First-principles data

1. Mn₄P₃ (space group C2/m): r2SCAN states at the Fermi level 0.42 per eV per atom
2. Zr2Cu2In (space group P4/mbm): r2SCAN states at the Fermi level 0.63 per eV per atom
3. PdAu₂Bi (space group F4̄3m): r2SCAN states at the Fermi level 0.24 per eV per atom
4. Sr₂Ir₃AgGe₄ (space group P4̄m2): r2SCAN states at the Fermi level 0.57 per eV per atom
5. ordered Ta₀.₇₅Nb₀.₂₅Zn₂ (space group P3m1): r2SCAN states at the Fermi level 0.32 per eV per atom
6. La₂ScCo₉ (space group R3̄m): r2SCAN states at the Fermi level 0.81 per eV per atom
7. BaAu₂P (space group I4̄m2): r2SCAN+rVV10 states at the Fermi level 0.42 per eV per atom
8. KCeThTe₆ (space group Amm2): r2SCAN+rVV10 states at the Fermi level 0.40 per eV per atom
9. BaPd₂Zn₉ (space group I4₁/amd): r2SCAN states at the Fermi level 0.52 per eV per atom
10. CaCr₄O₈ (space group R3̄m): r2SCAN+U states at the Fermi level 0.32 per eV per atom
11. Sc₇Pt₂Se₂ (space group Imm2): r2SCAN states at the Fermi level 0.72 per eV per atom
12. Na₃Cu₄S₄ (space group Pbam): r2SCAN states at the Fermi level 0.29 per eV per atom
13. Hf4Sn2CN (space group P-3m1): r2SCAN states at the Fermi level 0.32 per eV per atom
14. Sr₃GaTi₂O₉ (space group P3̄m1): r2SCAN states at the Fermi level 0.29 per eV per atom
15. LaCoZnGa₂ (space group P4/mmm): r2SCAN states at the Fermi level 0.16 per eV per atom
16. Ba₂MgIn₂Bi₄ (space group C2/m): r2SCAN+rVV10 states at the Fermi level 0.24 per eV per atom
17. NiIr₂Pt (space group Pmm2): r2SCAN states at the Fermi level 1.16 per eV per atom
18. InRh4S8 (space group F-43m): r2SCAN states at the Fermi level 0.70 per eV per atom
19. Zr₆MoSb₂ (space group P6̄2m): r2SCAN states at the Fermi level 0.62 per eV per atom
20. RuPt2Al4 (space group R-3m): r2SCAN states at the Fermi level 0.24 per eV per atom
21. LiNbPt₆ (space group P4/mmm): r2SCAN states at the Fermi level 0.66 per eV per atom
22. Ca₂Au₆In (space group P3̄m1): r2SCAN states at the Fermi level 0.29 per eV per atom
23. Ni3Cu13 (space group Amm2): r2SCAN states at the Fermi level 0.45 per eV per atom
24. SrCrNiAs₂ (space group I4̄m2): r2SCAN states at the Fermi level 0.24 per eV per atom